Simulation summary

r2SCAN+SOC predicts that the LiLuF4 (101) surface (I41/a, No. 88) (9.2 Å thick film) has a surface electron affinity of 1.3 eV.

r2SCAN predicts that AcHS (P63/mmc, No. 194) has a rms displacement at 298 K (Ac, c) of 0.082 Å, a rms displacement at 298 K (Ac, perpendicular to c) of 0.069 Å, a rms displacement at 298 K (H, c) of 0.183 Å, a rms displacement at 298 K (H, perpendicular to c) of 0.136 Å, a rms displacement at 298 K (S, c) of 0.082 Å and a rms displacement at 298 K (S, perpendicular to c) of 0.090 Å.

r2SCAN+U shifted to the HSE06 gap gives FeAl2SnO6 (P1) a calculated onset above band gap of 1.52 eV, an onset of direct absorption at 10 per μm of 5.09 eV, a direct absorption at 589 nm of 0.074 per μm and an efficiency of an ideal solar cell 0.5 μm thick by direct absorption of 4.1 %.

PBEsol gives the CsCl-type ScPt (111) surface a surface energy of 1.5 J/m².

PBEsol gives ordered In0.5Ga2.5BP4 (R3m, No. 160) (-0.8% strain applied along the [0001] axis) an energy relative to the unstrained cell of 0.791 meV/atom and a uniaxial stress, positive in tension of -1.560 GPa.

r2SCAN predicts that SrLa2PtO5 (P4/mbm, No. 127) has a bulk modulus of 120 GPa.

r2SCAN predicts that LaMg2VN4 (Pmn21) (at 300 K) has a cubic forces at classical thermal displacements percent of harmonic of 15, a four phonon percent of heat carrying phonons scattering of 4 and a tunnelling percent of conductivity of 4.

r2SCAN predicts that ordered LaIn0.5Al0.5 (Imm2, No. 44) has an interband ε2 (3 eV) of 11 and an interband ε2 (5 eV) of 7.9.

In experiments on In on Si, the Schottky barrier for electrons is 0.66 eV (n-type Si, electrochemically deposited polycrystalline metal, I-V). r2SCAN with HSE06 band edges predicts that In on Si(001) has an electron barrier of 0.641 eV and a hole barrier of 0.478 eV.

r2SCAN gives Ca2RuSn2 (C2/m, No. 12) an elastic constant (C11) of 79.6 GPa, an elastic constant (C12) of 45.2 GPa, an elastic constant (C13) of 35.1 GPa, an elastic constant (C22) of 107 GPa, an elastic constant (C23) of 39.3 GPa and an elastic constant (C33) of 111 GPa.

r2SCAN gives YRhSi (Pnma, No. 62) a vibrational free energy (50 K) of 35 meV/atom, a vibrational free energy (100 K) of 32 meV/atom, a vibrational free energy (200 K) of 15 meV/atom, a vibrational free energy (298 K) of -12 meV/atom, a vibrational free energy (600 K) of -137 meV/atom and a vibrational free energy (1000 K) of -362 meV/atom.

r2SCAN gives TiRuGa (I4mm, No. 107) a mean interband ε2 from 800 to 2500 nm of 22.

r2SCAN gives NbPd9Ga2 (P4/mmm, No. 123) a formation energy of -0.5 eV per atom.

r2SCAN predicts that CuNi3Se8 (C2/m) has a states at the Fermi level of 0.43 per eV per atom.

r2SCAN gives CoPd4Cu (P4/mmm, No. 123) a site moments (Co) of 2.28 μB.

PET-OMat-S (machine-learned potential) predicts that KCuH3 (P63/mmc, No. 194) has a lowest optical phonon at the zone centre (negative if imaginary) of 75.70 cm⁻¹.